DFT results

r2SCAN gives LiSr<sub>2</sub>BrO<sub>6</sub> (Fm-3m) a volume of 11.6 Å³/atom.

r2SCAN gives AuInSe2 (P42/m) a volume of 32.4 Å³/atom.